Simulation summary

orthorhombic Mn₄Zn₅O₉ [No. 36], partner: Pt(111), face: (1 0 0)
functional: a learned potential, on a structure that it relaxed and DFT didn't
adhesion work with the platinum (111) surface predicted by a machine-learned interatomic potential on its own optimized geometry, without DFT optimization: 1.51 J m-2
W_ad/W_coh with Pt(111) (MLIP energies and geometry, not DFT-relaxed): 0.35
ML-potential excess energy per unit area of the interface with Pt(111) (relaxed with the same potential only, not with DFT): 1.90 J m-2